Calculated properties

| Crystal | Symmetry | System | Theory | Result | experiment |
|---|---|---|---|---|---|
| CaPPt | I41md, no. 109 | - | DFT (r2SCAN) | colour CIELAB (L*) 72; colour CIELAB (a*) 3; colour CIELAB (b*) 7; colour CIELAB (C*) 8 | - |
| full-Heusler Fe2SiTi | - | at 600 K | DFT (r2SCAN) | lattice thermal conductivity 39 W/(m K); isotopically pure lattice thermal conductivity 43 W/(m K); lattice thermal conductivity in 100 nm grains 29 W/(m K); lattice thermal diffusivity 11 mm²/s; isochoric heat capacity 3.53 MJ/(m³ K); heat capacity weighted anharmonic linewidth percent of frequency 0.34 | - |
| AuGa6La | P4/mmm, no. 123 | - | r²SCAN+SOC | volume 20 Å³ per atom | - |
| CuGeLa3Se7 | P63, no. 173 | - | r²SCAN+rVV10 | elastic constant (C11) 101 GPa; elastic constant (C12) 34.0 GPa; elastic constant (C13) 41.2 GPa; elastic constant (C33) 88.3 GPa; elastic constant (C44) 30.9 GPa | - |
| Cu2In2SSe3 | C2, no. 5 | - | hybrid DFT (HSE06) | calculated least direct gap 0.88 eV; calculated band gap with spin-orbit coupling 0.82 eV; calculated least direct gap with spin-orbit coupling 0.82 eV | CuInS0.5Se1.5 (alloy, I-42d): band gap 1.0 eV (film, spray pyrolysis) |
| O7Se2VZn | P21/c, no. 14 | - | r²SCAN+U and HSE06 | static dielectric constant 8 | - |
| cubic Laves phase Al2Ho | - | - | DFT (r2SCAN) | shear modulus 68.9 GPa; Young's modulus 164 GPa; Poisson ratio 0.19; density 6.12 g/cm³; hydrostatic bulk modulus 88.5 GPa; universal anisotropy index 0.06 | density 6.095 g/cm³ (X-ray density) |
| sodium triselenide | Pnma, no. 62 | - | DFT (r2SCAN) | mean electron effective mass 0.44 electron masses | - |